NaSbSTe [Pmm2, No. 25] by rVV10 → unit cell volume (12 atoms) 330.6 Å³
AlBP$_2$ [P$\bar{6}$m2, No. 187] by PBE+D3(BJ) → cell volume V (Z = 4) 246.9 Å³
Zn2SeTe [R3m] by CHGNet 0.3.0 (machine-learned potential) → unit-cell volume (hexagonal axes) 1277 Å³, number of formula units Z 12
α-ThSi2-type lanthanum digermanide [I4$_1$/amd, No. 141] by GGA-PBEsol → unit cell volume (Z = 4) 279.2 Å³
Zn$_2$Ti$_3$Zr$_3$Si [P$\bar{6}$2m, No. 189] by PET-OMAD-S (machine-learned potential) → cell volume (Z = 1) 158.5 Å³
Ruddlesden–Popper bilayer strontium ruthenate [Ccce, No. 68] by r²SCAN → unit cell volume (Z = 4) 629.8 Å³
strontium diboride [P6/mmm, No. 191] by RPBE → unit cell volume (Z = 1) 43.09 Å³, volume per atom 14.36 Å³
Li8AlN [P3m1] by r²SCAN → cell volume (Z = 2) 369.4 Å³
ZrSnS4 [P2/m] by r2SCAN+rVV10 → unit cell volume (6 atoms) 138.8 Å³
filled skutterudite Fe$_4$LaSb$_{12}$ by vdW-DF2 → volume of the unit cell (Z = 2) 870.1 Å³
ZrSe2 [P-3m1] by HSE06+D3 → cell volume 71.25 Å³, number of atoms in the cell 3
GeClF$_3$ [P2$_1$, No. 4] by r2SCAN+rVV10 → unit cell volume 179.3 Å³, number of formula units Z 2